First-principles data

Ca2ScAlO (space group P4/mmm) | r2SCAN meta-GGA | plasma energy 1.06 eV | rms band velocity at the Fermi level 2.06 ×10⁵ m/s | resistivity–mean free path product (ρλ) 99.5 ×10⁻¹⁶ Ω m² | minimum plasma energy ħω_p 0.95 eV | largest intraband plasma frequency 1.11 eV | ρ × λ (best axis) 94.9 ×10⁻¹⁶ Ω m²
trigonal Mn3S4Se2 (space group P3m1) | r²SCAN+rVV10 | plasma energy 1.03 eV | rms band velocity at the Fermi level 2.15 ×10⁵ m/s | resistivity–mean free path product (ρλ) 108 ×10⁻¹⁶ Ω m² | minimum plasma energy ħω_p 1.00 eV | largest intraband plasma frequency 1.05 eV | ρ × λ (best axis) 108 ×10⁻¹⁶ Ω m²
monoclinic C3Cr4Nb2Si3 (space group C2/c) | r2SCAN meta-GGA | plasma energy 2.21 eV | rms band velocity at the Fermi level 1.96 ×10⁵ m/s | resistivity–mean free path product (ρλ) 21.4 ×10⁻¹⁶ Ω m² | minimum plasma energy ħω_p 2.04 eV | largest intraband plasma frequency 2.46 eV | ρ × λ (best axis) 17.8 ×10⁻¹⁶ Ω m²
tetragonal Al2MnTi (space group P4/mmm) | r2SCAN meta-GGA | plasma energy 4.85 eV | rms band velocity at the Fermi level 4.88 ×10⁵ m/s | resistivity–mean free path product (ρλ) 10.7 ×10⁻¹⁶ Ω m² | minimum plasma energy ħω_p 4.68 eV | largest intraband plasma frequency 4.93 eV | ρ × λ (best axis) 10.5 ×10⁻¹⁶ Ω m²
tetragonal Al5Pd4Ti (space group P4/mmm) | r2SCAN meta-GGA | plasma energy 5.23 eV | rms band velocity at the Fermi level 6.79 ×10⁵ m/s | resistivity–mean free path product (ρλ) 12.9 ×10⁻¹⁶ Ω m² | minimum plasma energy ħω_p 4.91 eV | largest intraband plasma frequency 5.38 eV | ρ × λ (best axis) 11.9 ×10⁻¹⁶ Ω m²
tetragonal NiP2RuY (space group I-4m2) | r2SCAN meta-GGA | plasma energy 3.40 eV | rms band velocity at the Fermi level 3.54 ×10⁵ m/s | resistivity–mean free path product (ρλ) 17.4 ×10⁻¹⁶ Ω m² | minimum plasma energy ħω_p 2.73 eV | largest intraband plasma frequency 4.44 eV | ρ × λ (best axis) 11.0 ×10⁻¹⁶ Ω m²
tetragonal Ir4Y5Zn (space group P4/mmm) | r2SCAN meta-GGA | plasma energy 3.61 eV | rms band velocity at the Fermi level 5.48 ×10⁵ m/s | resistivity–mean free path product (ρλ) 23.4 ×10⁻¹⁶ Ω m² | minimum plasma energy ħω_p 2.94 eV | largest intraband plasma frequency 3.90 eV | ρ × λ (best axis) 19.7 ×10⁻¹⁶ Ω m²
tetragonal Fe4Ni15Rh (space group P4/mmm) | r2SCAN meta-GGA | plasma energy 5.39 eV | rms band velocity at the Fermi level 4.02 ×10⁵ m/s | resistivity–mean free path product (ρλ) 9.88 ×10⁻¹⁶ Ω m² | minimum plasma energy ħω_p 5.10 eV | largest intraband plasma frequency 5.53 eV | ρ × λ (best axis) 8.87 ×10⁻¹⁶ Ω m²
Ca2Cu15Zn2 (space group R-3m) | r2SCAN meta-GGA | plasma energy 5.58 eV | rms band velocity at the Fermi level 6.75 ×10⁵ m/s | resistivity–mean free path product (ρλ) 11.2 ×10⁻¹⁶ Ω m² | minimum plasma energy ħω_p 5.29 eV | largest intraband plasma frequency 6.12 eV | ρ × λ (best axis) 9.94 ×10⁻¹⁶ Ω m²
orthorhombic HfRu6Ti5 (space group Immm) | r2SCAN meta-GGA | plasma energy 3.71 eV | rms band velocity at the Fermi level 6.23 ×10⁵ m/s | resistivity–mean free path product (ρλ) 24.2 ×10⁻¹⁶ Ω m² | minimum plasma energy ħω_p 3.56 eV | largest intraband plasma frequency 3.82 eV | ρ × λ (best axis) 23.2 ×10⁻¹⁶ Ω m²
TiVCo (space group Cmcm) | r2SCAN meta-GGA | plasma energy 3.89 eV | rms band velocity at the Fermi level 3.22 ×10⁵ m/s | resistivity–mean free path product (ρλ) 11.7 ×10⁻¹⁶ Ω m² | minimum plasma energy ħω_p 2.83 eV | largest intraband plasma frequency 4.50 eV | ρ × λ (best axis) 8.65 ×10⁻¹⁶ Ω m²
tetragonal Ge2MgRu2Sr (space group P4mm) | r2SCAN meta-GGA | plasma energy 2.12 eV | rms band velocity at the Fermi level 3.08 ×10⁵ m/s | resistivity–mean free path product (ρλ) 39.8 ×10⁻¹⁶ Ω m² | minimum plasma energy ħω_p 0.90 eV | largest intraband plasma frequency 2.51 eV | ρ × λ (best axis) 30.2 ×10⁻¹⁶ Ω m²
CaIr4Si3 (space group P4/mmm) | r2SCAN meta-GGA | plasma energy 5.10 eV | rms band velocity at the Fermi level 6.78 ×10⁵ m/s | resistivity–mean free path product (ρλ) 13.8 ×10⁻¹⁶ Ω m² | minimum plasma energy ħω_p 4.72 eV | largest intraband plasma frequency 5.28 eV | ρ × λ (best axis) 13.4 ×10⁻¹⁶ Ω m²
tetragonal Cu5Mg4Sc (space group P4/mmm) | r2SCAN meta-GGA | plasma energy 6.46 eV | rms band velocity at the Fermi level 8.20 ×10⁵ m/s | resistivity–mean free path product (ρλ) 10.1 ×10⁻¹⁶ Ω m² | minimum plasma energy ħω_p 5.95 eV | largest intraband plasma frequency 6.70 eV | ρ × λ (best axis) 9.29 ×10⁻¹⁶ Ω m²
orthorhombic Ga2GeRh5 (space group Pbam) | r2SCAN meta-GGA | plasma energy 2.53 eV | rms band velocity at the Fermi level 2.81 ×10⁵ m/s | resistivity–mean free path product (ρλ) 23.1 ×10⁻¹⁶ Ω m² | minimum plasma energy ħω_p 2.09 eV | largest intraband plasma frequency 3.11 eV | ρ × λ (best axis) 16.4 ×10⁻¹⁶ Ω m²
tetragonal InMn4Zr5 (space group P4/mmm) | r2SCAN meta-GGA | plasma energy 3.31 eV | rms band velocity at the Fermi level 3.51 ×10⁵ m/s | resistivity–mean free path product (ρλ) 17.1 ×10⁻¹⁶ Ω m² | minimum plasma energy ħω_p 1.17 eV | largest intraband plasma frequency 3.97 eV | ρ × λ (best axis) 12.1 ×10⁻¹⁶ Ω m²
NaCl-type BiGd | r²SCAN+rVV10 | plasma energy 1.81 eV | rms band velocity at the Fermi level 5.78 ×10⁵ m/s | resistivity–mean free path product (ρλ) 87.8 ×10⁻¹⁶ Ω m²
orthorhombic SnV5 (space group Cmmm) | r2SCAN meta-GGA | plasma energy 2.61 eV | rms band velocity at the Fermi level 2.00 ×10⁵ m/s | resistivity–mean free path product (ρλ) 16.5 ×10⁻¹⁶ Ω m² | minimum plasma energy ħω_p 2.17 eV | largest intraband plasma frequency 3.13 eV | ρ × λ (best axis) 11.9 ×10⁻¹⁶ Ω m²
tetragonal HfRh3Sc2 (space group P4/mmm) | r2SCAN meta-GGA | plasma energy 5.09 eV | rms band velocity at the Fermi level 4.95 ×10⁵ m/s | resistivity–mean free path product (ρλ) 10.4 ×10⁻¹⁶ Ω m² | minimum plasma energy ħω_p 5.05 eV | largest intraband plasma frequency 5.16 eV | ρ × λ (best axis) 10.1 ×10⁻¹⁶ Ω m²
Pt2CuSi4 (space group Cc) | r2SCAN meta-GGA | plasma energy 3.00 eV | rms band velocity at the Fermi level 5.00 ×10⁵ m/s | resistivity–mean free path product (ρλ) 30.2 ×10⁻¹⁶ Ω m² | minimum plasma energy ħω_p 2.58 eV | largest intraband plasma frequency 3.54 eV | ρ × λ (best axis) 22.5 ×10⁻¹⁶ Ω m²
Sc3Rh2Zn (space group P4/mmm) | r2SCAN meta-GGA | plasma energy 4.42 eV | rms band velocity at the Fermi level 5.49 ×10⁵ m/s | resistivity–mean free path product (ρλ) 14.7 ×10⁻¹⁶ Ω m² | minimum plasma energy ħω_p 4.39 eV | largest intraband plasma frequency 4.48 eV | ρ × λ (best axis) 14.5 ×10⁻¹⁶ Ω m²
cubic IrMgPdZn (space group F-43m) | r2SCAN meta-GGA | plasma energy 6.20 eV | rms band velocity at the Fermi level 8.01 ×10⁵ m/s | resistivity–mean free path product (ρλ) 11.2 ×10⁻¹⁶ Ω m²
rhombohedral Cu2NiSc4Zn (space group R-3m) | r2SCAN meta-GGA | plasma energy 4.60 eV | rms band velocity at the Fermi level 4.87 ×10⁵ m/s | resistivity–mean free path product (ρλ) 11.6 ×10⁻¹⁶ Ω m² | minimum plasma energy ħω_p 4.39 eV | largest intraband plasma frequency 4.69 eV | ρ × λ (best axis) 11.2 ×10⁻¹⁶ Ω m²
orthorhombic N3TiZr2 (space group Immm) | r2SCAN meta-GGA | plasma energy 7.28 eV | rms band velocity at the Fermi level 7.78 ×10⁵ m/s | resistivity–mean free path product (ρλ) 7.50 ×10⁻¹⁶ Ω m² | minimum plasma energy ħω_p 6.64 eV | largest intraband plasma frequency 7.88 eV | ρ × λ (best axis) 6.49 ×10⁻¹⁶ Ω m²